Formula & Symmetry & Case & Method & Remark & Result \\
\hline
Al3GaZn4Y2 & P-4m2 & - & r2SCAN & - & V_zz at the Y nucleus 4.20 ×10²¹ V/m²; η_Q(Y) 0.24; V_zz at the Ga nucleus -3.68 ×10²¹ V/m²; η_Q(Ga) 0.00; Ga quadrupolar coupling constant C_Q (absolute value) 15.2 MHz; max. NQR freq. (Ga) 7.61 MHz \\
Rb3La3NpS8 & R-3m & - & r2SCAN+rVV10 & - & separation of the two highest valence bands in the VBM spin channel 0.17 eV \\
VPaCl6 & C2/m & - & r2SCAN+U+rVV10 & - & volume per atom 26.3 Å3/atom \\
BaLaTe2 & R-3m & - & r2SCAN+rVV10 & - & enthalpy of formation -1.95 eV atom⁻¹ \\
BaSiO3(001) (P2_12_12_1)/KYS2(10-14) (R-3m) & - & - & r2SCAN+rVV10 with HSE06 band edges & - & valence band offset (BaSiO3 relative to KYS2) -2.04 eV; conduction band offset (BaSiO3 relative to KYS2) 1.17 eV \\
C4H8N3O4As & P1 & at 0.5 GPa & HSE06+BSE & - & binding energy of the lowest zero-momentum exciton 1.551 eV; lowest bright exciton energy 3.193 eV; refractive index at λ = 589 nm from the Bethe–Salpeter equation 1.872 \\
Al13Pd2 & P-1 & - & r2SCAN & - & C44 48.4 GPa; C55 50.0 GPa; C66 51.1 GPa; C14 -1.4 GPa; C15 -0.7 GPa; C16 -14.1 GPa \\
NiRuTa2 & P4/mmm & - & PBEsol & - & frequency of the lowest Γ-point optical mode (negative values denote imaginary frequencies) 96.87 cm^-1 \\
BiTi7 & I4/mmm & biaxially strained by +3% in the (110) plane & PBEsol & - & calculated band-gap energy 0.00 eV \\
Fe5Ge2B & I4/mcm & - & r2SCAN & - & bulk modulus 137 GPa \\
Ti6PdMgS12 & C2/m & - & HSE06 & - & calculated band-gap energy 0.00 eV \\
Mo2ZrSiC4 & P3m1 & - & PBEsol & - & frequency of the lowest Γ-point optical mode (negative values denote imaginary frequencies) 83.31 cm^-1 \\
hexagonal dysprosium indate & - & temperature: 300 & Boltzmann equation in the hybrid HSE06 & - & average lattice thermal conductivity at 300 K from the Boltzmann transport equation (HSE06) 10.84 W/(m K); smallest principal value of the HSE06 BTE lattice thermal conductivity tensor at 300 K 10.37 W/(m K); anisotropy factor κ_lat(max)/κ_lat(min) at T = 300 K from the BTE with the HSE06 hybrid functional 1.13; average fractional linewidth Γ/ω at T = 300 K from the HSE06 phonon BTE 2.04 %; coherence (tunnelling) conductivity normalised to total κ_L at 300 K (HSE06 + BTE) 5.00 % \\
TiMnS4 & P2/m & - & r2SCAN+rVV10 & - & ⟨q_Bader⟩(Mn) 1.33 e; ⟨q_Bader⟩(Ti) 1.87 e; ⟨q_Bader⟩(S) -0.80 e \\
Co4AlTi & F-43m & - & PBEsol & - & volume per atom 11.6 Å3/atom \\
cobalt phosphoselenide & Pbca & Cl_Se & r2SCAN with HSE06 band edges & further charges may be stable & transition level ε(+1/0) measured from the VBM 1.43 eV; transition level ε(+1/0) measured down from the CBM 0.04 eV \\
InRh4Ca2As3 & P-4m2 & - & r2SCAN & - & In quadrupolar coupling constant C_Q (absolute value) 223 MHz; max. NQR freq. (In) 37.2 MHz \\
MgSrSb2 & P4/nmm & - & r2SCAN+rVV10 & - & free-carrier plasma energy without interband screening 4.42 eV; smallest eigenvalue of the unscreened plasma frequency tensor 0.23 eV; first (lowest) plasmon energy 1.83 eV; width of the transparent window on the high-energy side of the plasmon 0.00 eV; solar absorptance α_s (opaque) 54 %; daylight transmittance of a 10 nm film 66 % \\
MnZnMgF6 & P-31c & - & r2SCAN+U & - & V_zz at the Mg nucleus 0.41 ×10²¹ V/m²; η_Q(Mg) 0.00; Mg quadrupolar coupling constant C_Q (absolute value) 1.96 MHz; max. NQR freq. (Mg) 0.589 MHz; V_zz at the Zn nucleus 1.58 ×10²¹ V/m²; η_Q(Zn) 0.00 \\
Ba2Ge5Si3O18 & P-6 & - & r2SCAN & - & Ba 5p electron count per atom (filled states) 5.9; DOS-weighted average of E − E_VBM over occupied Ba 5p states -10.37 eV; Ge 4s electron count per atom (filled states) 0.5; DOS-weighted average of E − E_VBM over occupied Ge 4s states -7.75 eV; Ge 4p electron count per atom (filled states) 1.0; DOS-weighted average of E − E_VBM over occupied Ge 4p states -4.53 eV \\
MgCuSn & F-43m & - & r2SCAN & - & enthalpy of formation -0.19 eV atom⁻¹ \\
C22H27Cl2NSn & C2 & - & r2SCAN+rVV10 & - & E_hull 161 meV atom⁻¹; cohesive energy 4.69 eV atom⁻¹; crystallographic density D_x 1.57 g cm⁻³; E_form (SOC) -0.093 eV atom⁻¹ \\
monoclinic CoSb2 & P21/c & - & r2SCAN & - & real dielectric function ε_1(633 nm) 24; ε″(633 nm) 26 \\
VCoPd & I4mm & - & r2SCAN & - & modulus of elasticity in shear 69 GPa; Young's modulus of elasticity 183 GPa \\
GaRhLa2 & Amm2 & - & PBEsol & - & volume per atom 24.4 Å3/atom \\
CaBa2B2S6 & C2/m & - & r2SCAN shifted to the HSE06 gap & - & refractive index in the long-wavelength limit 2.14; optical dielectric constant 4.60; 589 nm refractive index 2.23; Δn (long-wavelength limit) 0.268; birefringence at a wavelength of 589 nm 0.320; Abbe's number 18 \\
La4As2N2Se & C2/m & - & r2SCAN+rVV10 & - & interband imaginary permittivity ε″ at 0.5 eV 0.79; interband imaginary permittivity ε″ at 0.75 eV 1.7; interband imaginary permittivity ε″ at 1 eV 1.7; interband imaginary permittivity ε″ at 1.25 eV 1.8; interband imaginary permittivity ε″ at 1.5 eV 1.6; interband imaginary permittivity ε″ at 2 eV 2.7 \\
InHfMg & P6_3/mmc & - & r2SCAN & - & average interband ε₂ between 800 and 2500 nm 29 \\
melt-quenched amorphous SiO2–SrO–Na2O (61.5 mol% SiO2, 26.8 mol% SrO, 11.7 mol% Na2O) & - & - & r2SCAN+rVV10 & a learned potential made the glass & dens. 3.023 g cm⁻³; Young's modulus of elasticity 59.357 GPa; average coordination number of the cations 4.913; mean nearest-neighbour bond distance 2.117 Å; formation energy per atom (E_form) -2.986 eV atom⁻¹ \\
RuCs3O3 & Cmcm & - & r2SCAN+rVV10 shifted to the HSE06 gap & - & refractive index along the a axis at 589 nm 2.09; refractive index for 589 nm light polarised parallel to the b-axis 2.01; n_c(589 nm) 2.01 \\
Fe2Nb2Y & I4/mmm & - & r2SCAN & - & maximum spin moment within an atomic sphere 1.49 μB \\
Rh2FeGa & I4/mmm & - & PBEsol+DMFT at 600 K with a fixed double counting, paramagnetic & - & PM-state E_gap (DMFT) 0.0 eV; largest DMFT instantaneous on-site magnetic moment (z component) 3.10 μB; DMFT long-time local moment along one axis in the paramagnetic state, maximum over sites 2.98 μB \\